Computed values

Formula & Space group & Functional & Result \\
\hline
CaMgS2 & R-3m & DFT (r2SCAN) & calcium electric field gradient (V$_{zz}$) -0.42 ×10²¹ V/m²; quadrupole asymmetry parameter for calcium 0.00; magnitude of the Ca quadrupole coupling constant 0.411 MHz; highest-frequency Ca NQR line 0.088 MHz; magnesium electric field gradient (V$_{zz}$) 0.173 ×10²¹ V/m²; quadrupole asymmetry parameter for magnesium 0.00 \\
Y2MgCrO6 & P-1 & r²SCAN+U & chromium electric field gradient (V$_{zz}$) -9.41 ×10²¹ V/m²; quadrupole asymmetry parameter for chromium 0.15; magnitude of the Cr quadrupole coupling constant 34.1 MHz; highest-frequency Cr NQR line 17.1 MHz \\
SrMg$_{9}$Zn$_{2}$ & I4$_{1}$/amd, no. 141 & DFT (r2SCAN) & strontium electric field gradient (V$_{zz}$) -1.42 ×10²¹ V/m²; quadrupole asymmetry parameter for strontium 0.00; magnitude of the Sr quadrupole coupling constant 10.4 MHz; highest-frequency Sr NQR line 1.74 MHz; zinc electric field gradient (V$_{zz}$) -2.44 ×10²¹ V/m²; quadrupole asymmetry parameter for zinc 0.79 \\
Ba2GeTe5 & Pnma & r²SCAN+rVV10 & barium electric field gradient (V$_{zz}$) -2.34 ×10²¹ V/m²; quadrupole asymmetry parameter for barium 0.97; magnitude of the Ba quadrupole coupling constant 13.4 MHz; highest-frequency Ba NQR line 7.66 MHz; germanium electric field gradient (V$_{zz}$) -6.10 ×10²¹ V/m²; quadrupole asymmetry parameter for germanium 0.40 \\
La2FeGe2 & C2/m & DFT (r2SCAN) & iron electric field gradient (V$_{zz}$) 1.96 ×10²¹ V/m²; quadrupole asymmetry parameter for iron 1 \\
Sc$_{5}$Ga$_{2}$ & Ibam, no. 72 & DFT (r2SCAN) & gallium electric field gradient (V$_{zz}$) 1.82 ×10²¹ V/m²; quadrupole asymmetry parameter for gallium 0.42; magnitude of the Ga quadrupole coupling constant 7.54 MHz; highest-frequency Ga NQR line 3.88 MHz \\
CeOs$_{2}$B$_{2}$ & Fddd, no. 70 & DFT (r2SCAN) & boron electric field gradient (V$_{zz}$) -1.22 ×10²¹ V/m²; quadrupole asymmetry parameter for boron 0.79; magnitude of the B quadrupole coupling constant 1.20 MHz; highest-frequency B NQR line 0.660 MHz \\
Sr$_{2}$MgSnO$_{5}$ & Cmc2$_{1}$, no. 36 & DFT (r2SCAN) & magnesium electric field gradient (V$_{zz}$) 3.02 ×10²¹ V/m²; quadrupole asymmetry parameter for magnesium 0.51; magnitude of the Mg quadrupole coupling constant 14.5 MHz; highest-frequency Mg NQR line 4.17 MHz; tin electric field gradient (V$_{zz}$) 11.4 ×10²¹ V/m²; quadrupole asymmetry parameter for tin 0.94 \\
SrCuSbS$_{3}$ & Pbam, no. 55 & DFT (r2SCAN) & copper electric field gradient (V$_{zz}$) 2.39 ×10²¹ V/m²; quadrupole asymmetry parameter for copper 0.89; magnitude of the Cu quadrupole coupling constant 12.7 MHz; highest-frequency Cu NQR line 7.15 MHz \\
KGaPu$_{2}$Cl$_{8}$ & P2/m, no. 10 & r²SCAN+U & potassium electric field gradient (V$_{zz}$) 1.48 ×10²¹ V/m²; quadrupole asymmetry parameter for potassium 0.07; magnitude of the K quadrupole coupling constant 2.16 MHz; highest-frequency K NQR line 1.08 MHz; gallium electric field gradient (V$_{zz}$) 2.82 ×10²¹ V/m²; quadrupole asymmetry parameter for gallium 0.13 \\
BaPd2PtGa4 & R-3m & DFT (r2SCAN) & barium electric field gradient (V$_{zz}$) -1.75 ×10²¹ V/m²; quadrupole asymmetry parameter for barium 0.00; magnitude of the Ba quadrupole coupling constant 10.0 MHz; highest-frequency Ba NQR line 5.01 MHz; palladium electric field gradient (V$_{zz}$) -1.22 ×10²¹ V/m²; quadrupole asymmetry parameter for palladium 0.00 \\
Ti4VIr5 & Pmmm & DFT (r2SCAN) & vanadium electric field gradient (V$_{zz}$) -1.19 ×10²¹ V/m²; quadrupole asymmetry parameter for vanadium 0.94; magnitude of the V quadrupole coupling constant 1.50 MHz; highest-frequency V NQR line 0.291 MHz \\
AgSnGeTe$_{3}$ & P2$_{1}$/m, no. 11 & r²SCAN+rVV10 & silver electric field gradient (V$_{zz}$) -3.94 ×10²¹ V/m²; quadrupole asymmetry parameter for silver 0.40; tin electric field gradient (V$_{zz}$) 5.73 ×10²¹ V/m²; quadrupole asymmetry parameter for tin 0.42; germanium electric field gradient (V$_{zz}$) 0.94 ×10²¹ V/m²; quadrupole asymmetry parameter for germanium 0.87 \\
Rb2SiTe3 & P-1 & r²SCAN+rVV10 & silicon electric field gradient (V$_{zz}$) -2.49 ×10²¹ V/m²; quadrupole asymmetry parameter for silicon 0.91 \\
WMoRh$_{6}$ & P$\bar{6}$m2, no. 187 & DFT (r2SCAN) & tungsten electric field gradient (V$_{zz}$) -6.14 ×10²¹ V/m²; quadrupole asymmetry parameter for tungsten 0.00; molybdenum electric field gradient (V$_{zz}$) -2.55 ×10²¹ V/m²; quadrupole asymmetry parameter for molybdenum 0.00; magnitude of the Mo quadrupole coupling constant 1.36 MHz; highest-frequency Mo NQR line 0.407 MHz \\
HfAu3Al & Pm-3m & DFT (r2SCAN) & hafnium electric field gradient (V$_{zz}$) 11.0 ×10²¹ V/m²; quadrupole asymmetry parameter for hafnium 0.00; aluminum electric field gradient (V$_{zz}$) 0.31 ×10²¹ V/m²; quadrupole asymmetry parameter for aluminum 0.00 \\